DFT results

| formula | symmetry | experiment | method | E_f [eV/atom] |
|---|---|---|---|---|
| ScCl3 | R-3 | formation enthalpy = -918.8 kJ/mol (rhombohedral, 298 K) | r2SCAN+D4 | -2.50 |
| Rb2Te5 | C2/m | - | r2SCAN+rVV10 | -0.64 |
| silver subfluoride (Ag2F) | - | formation enthalpy = -211 kJ/mol, or -0.729 eV/atom (298.15 K) | DFT (r2SCAN) | -0.85 |
| tetragonal LiBO2 | - | LiBO2 (monoclinic, P21/c): formation enthalpy = -1019.2 kJ/mol (298 K) | r2SCAN+rVV10 | -2.60 |
| Zn2SiS4 | Pc | - | DFT-PBE | -0.72 |
| Li2BeO2 | Iba2 | - | DFT (r2SCAN) | -2.35 |
| wurtzite CdS | P63mc | formation enthalpy = -161.9 kJ/mol (single crystal, 298 K) | HSEsol | -0.76 |
| TlLuSe2 | R-3m | - | r2SCAN+rVV10 | -1.55 |